Within r²SCAN+rVV10, Pm-3m LaB6(111) on P63/mmc Ti(0001) is found to have a work of separation of 4.08 J/m², a shortest distance across of 2.40 Å and a contact potential of -0.784 eV.

ordered Hg0.5Zn0.5Se2C2N2 (space group #82) was studied in r²SCAN, where its mean electron effective mass equals 1.70 m_e.

Within r²SCAN with HSE06 band edges, W substituting for Re (W_Re) in lithium rhenium oxide (Li5ReO6) (space group #12) is found to have a zero phonon line (electron capture at charge 0) of 2.42 eV, a relaxation energy (electron capture at charge 0) of 1.31 eV, a mean phonon energy (electron capture at charge 0) of 59 meV, a lower bound on the Huang Rhys factor (electron capture at charge 0) of 22.3, a classical barrier to nonradiative capture (electron capture at charge 0) of 0.23 eV and an emission peak if radiative (electron capture at charge 0) of 1.11 eV.

V4PdPt5 intermetallic (space group #123) was studied in r²SCAN, where its mean Bader charge (V) equals 1.15 e, its mean Bader charge (Pd) equals 0.03 e and its mean Bader charge (Pt) equals -0.93 e.

Within r²SCAN+rVV10, tin antimonide (Sn4Sb3) (space group #166) (remark: metallic, and in good metals electrons carry most of the heat) is found to have an electronic thermal conductivity by Wiedemann Franz at 300 K (r2SCAN) of 42 W/(m K), a bulk over shear modulus of 1.62, a longitudinal sound speed of 3.58 km/s, a transverse sound speed of 2.08 km/s, a mean sound speed of 2.31 km/s, a Debye temperature of 224 K and a minimum lattice thermal conductivity of 0.46 W/(m K).

Within r²SCAN, ordered KCl0.2I0.8 (space group #71) is found to have a lowest optical phonon at the zone centre (negative if imaginary) of 14.59 cm⁻¹, a mean electronic relative permittivity of 2.648 and a long-wavelength refractive index (mean over directions) of 1.627.

A W interstitial (W_i) in lanthanum tungsten oxide (La2W2O9) (space group #2) was studied in HSE, where its transition level above valence band (+6/+5) equals 1.94 eV, its transition level below conduction band (+6/+5) equals 2.55 eV, its transition level above valence band (+3/+2) equals 3.02 eV, its transition level below conduction band (+3/+2) equals 1.47 eV, its transition level above valence band (+2/+1) equals 3.64 eV and its transition level below conduction band (+2/+1) equals 0.85 eV.

RbRu2(P2O7)2 (space group P-1) was studied in r²SCAN, where its net magnetic moment equals 0.00 μB/atom.

Within r²SCAN, Sc5RuPd4 intermetallic (space group #123) (remark: metallic, and in good metals electrons carry most of the heat) is found to have a bulk over shear modulus of 2.57, a longitudinal sound speed of 5.20 km/s, a transverse sound speed of 2.63 km/s, a mean sound speed of 2.95 km/s, a Debye temperature of 338 K and a minimum lattice thermal conductivity of 0.86 W/(m K).

Within GGA-PBEsol, ZrCuGe (space group P4/nmm) is found to have a reflectance at 589 nm of 49.85 %, a refractive index at 589 nm of 3.660, an extinction coefficient at 589 nm of 2.735, a refractive index at 193 nm of 2.019 and an extinction coefficient at 193 nm of 2.537.

zircon-type yttrium orthovanadate was studied in PBE0, where its formation energy equals -3.18 eV/atom.

Within r²SCAN+rVV10, strontium indium nitride (Sr2InN) (space group #11) is found to have a field gradient Vzz (N) of 0.99 ×10²¹ V/m², a quadrupole coupling size (N) of 0.488 MHz and a highest NQR line (N) of 0.384 MHz.

Pb2MgSi2O7 (space group #113) was studied in TM, where its formation energy equals -2.37 eV/atom.

pyrite-type nickel disulfide was studied in r²SCAN, where its shear modulus equals 70.0 GPa, its Young's modulus equals 168 GPa, its Poisson ratio equals 0.20, its density equals 4.42 g/cm³, its hydrostatic bulk modulus equals 93.8 GPa and its universal anisotropy index equals 0.00. As measured, it has a density of 4.435 g/cm³ (vaesite, 298 K, X-ray cell volume) and a bulk modulus of 109 GPa (vaesite, isothermal, linear P-V fit to 4 GPa, static compression).

Within r²SCAN, titanium aluminum carbide (Ti2AlC) (space group #166) is found to have a mean phonon frequency (Ti) of 281 cm-1, a mean phonon frequency (Al) of 215 cm-1 and a mean phonon frequency (C) of 607 cm-1.

Within r²SCAN, melt-quenched amorphous SiMgON (30 at.% Si, 7.5 at.% Mg, 52.5 at.% O and 10 at.% N) (remark: a learned potential made the glass) is found to have a static dielectric constant of 5.53.

fcc gold(110) on top of orthorhombic YCuS2(101), fit 4 was studied in r²SCAN+rVV10, where its shortest distance across equals 2.59 Å and its interface dipole equals 0.194 eV.

ScCoIn intermetallic (space group #63) was studied in r²SCAN, where its field gradient Vzz (Sc) equals -0.73 ×10²¹ V/m², its field gradient's asymmetry (Sc) equals 0.03, its quadrupole coupling size (Sc) equals 3.86 MHz, its highest NQR line (Sc) equals 0.828 MHz, its field gradient Vzz (Co) equals 2.42 ×10²¹ V/m² and its field gradient's asymmetry (Co) equals 0.09.

Within HSEsol, Al2TeS (space group P4/mmm) is found to have a calculated band gap of 0.00 eV.

Co2CuAl (space group P4/mmm) (on the lattice of Ru2CuAl) was studied in GGA-PBEsol, where its calculated band gap equals 0.00 eV.

SrCa2Bi2 (space group P-3m1) (at 300 K) was studied in r²SCAN+rVV10, where its frequency below which heat is carried (50%) equals 30 cm-1 and its frequency below which heat is carried (90%) equals 67 cm-1.

bismuth indium selenide (BiIn2Se4) (space group #126) was studied in r²SCAN shifted to the HSE06 gap + SOC, where its calculated onset above band gap equals 0.27 eV, its onset of direct absorption at 10 per μm equals 2.14 eV, its direct absorption at 589 nm equals 6.4 per μm and its efficiency of an ideal solar cell 0.5 μm thick by direct absorption equals 17.7 %.

SrMgNiZn2 intermetallic (space group #44) was studied in r²SCAN, where its elastic constant (C11) equals 65.8 GPa, its elastic constant (C12) equals 35.8 GPa, its elastic constant (C13) equals 43.6 GPa, its elastic constant (C22) equals 77.0 GPa, its elastic constant (C23) equals 44.8 GPa and its elastic constant (C33) equals 74.7 GPa.

Within WC, Ca2MgNAs (space group P4/mmm) is found to have a formation energy of -1.04 eV/atom.

barium strontium manganese sulfide (BaSrMnS3) (space group #62) was studied in HSE, where its electronic permittivity equals 4.82, its refractive index equals 2.20, its birefringence equals 0.006, its reflectance below the gap equals 0.140 and its electronic polarisability equals 20.3 Å³ per formula unit.

strontium zinc cobalt oxide (Sr3ZnCoO6) (space group #2) was studied in r²SCAN+U, where its net magnetic moment equals 0.00 μB/atom.

lithium scandium iodide (Li3ScI6) (space group #5) was studied in r²SCAN+rVV10, where its calculated least direct gap with spin-orbit coupling equals 2.35 eV.

Within r²SCAN, NiP (space group Cmcm) is found to have a formation energy of -0.37 eV/atom.

Within r²SCAN+rVV10, 1T-lithium titanium disulfide (space group #164) is found to have a formation energy of -1.71 eV/atom.

Within rev-vdW-DF2, WNi2 intermetallic (space group #71) (remark: doubtful: it includes the strain energy of another functional's geometry) is found to have a formation energy of -0.09 eV/atom.

Within r²SCAN, MnPd6In intermetallic (space group #107) is found to have an elastic constant (C11) of 194 GPa, an elastic constant (C12) of 140 GPa, an elastic constant (C13) of 147 GPa, an elastic constant (C33) of 190 GPa, an elastic constant (C44) of 80.5 GPa and an elastic constant (C66) of 69.2 GPa.

Cr2NiRh intermetallic (space group #59) was studied in r²SCAN, where its resistivity times mean free path along worst axis equals 15.1 ×10⁻¹⁶ Ω m².